VS [P63/mmc]
functional: G0W0@HSE06
smallest same-spin direct gap from G0W0 on top of HSE06: 2.59 eV
splitting between majority- and minority-spin conduction band edges in HSE06-based G0W0: 0.00 eV
HSE06+G0W0 band gap: 2.56 eV
valence band edge spin splitting (HSE06+G0W0): 0.00 eV